Computed values

We ran r2SCAN+rVV10 on Ba3O (space group Cmme, no. 67) (remark: the magnetic order is undecided) and found that its largest local moment is 0.32 Bohr magnetons, its magnetization is 0.06 T and its abs(P(E_F)) is 37 %.
When SrZn2N2 (space group P-3m1, no. 164) is calculated with r2SCAN with spin–orbit coupling (remark: The undoped crystal's own electrons and holes change the coefficient by 10 μV/K or more up to 10¹⁸ per cm³ at 900 K, and the second set's often at heavier doping and lower temperature too. Those values hang on the gap, and on giving electrons and holes the same relaxation time. r2SCAN usually makes a gap too narrow. HSE06 gives these bands a gap of 1.65 eV), the ratio of electrical conductivity to relaxation time at 600 K without doping is 0.00055 ×10¹⁸ per Ω m s and the ratio of electrical conductivity to relaxation time at 900 K without doping is 0.021 ×10¹⁸ per Ω m s.
When the O 1s core level of Gd3MoO7 (space group P212121, no. 19) (reference: IrO2, in space group 136) is calculated with r2SCAN, the core-level shift in the initial-state approximation is -1.36 eV.
When electron transport in defect chalcopyrite CdAl2S4 (space group I-4, no. 82) is calculated with r2SCAN with spin–orbit coupling, the thermoelectric power at 900 K and a carrier density of 1e+18 cm⁻³ is -484 μV/K, the thermoelectric power at 900 K and a carrier density of 1e+19 cm⁻³ is -289 μV/K and the thermoelectric power at 900 K and a carrier density of 1e+20 cm⁻³ is -123 μV/K.
We ran r2SCAN on HfZrCTe (space group R3m, no. 160) and found that its Hf 5d PDOS per atom integrated over occupied states is 3.0, its Zr 4d PDOS per atom integrated over occupied states is 3.0, its zirconium 4d band centre (filled states only, Fermi level at zero) is -3.11 eV, its C 2p PDOS per atom integrated over occupied states is 3.3, its carbon 2p band centre (filled states only, Fermi level at zero) is -3.75 eV and its Te 5s PDOS per atom integrated over occupied states is 1.6.
When NiZnAs (space group Pmn21, no. 31) is calculated with PET-OMat-S (machine-learned potential), the Debye temperature from elastic wave velocities is 324.8 K.
We ran r2SCAN on CuSiAsTe (space group Pmn21, no. 31) and found that its enthalpy of formation is -0.09 eV/atom.
We ran r2SCAN+rVV10 on Ag3Sb4Te8 (space group C2/m, no. 12) and found that its calculated VBM–CBM gap is 0.00 eV.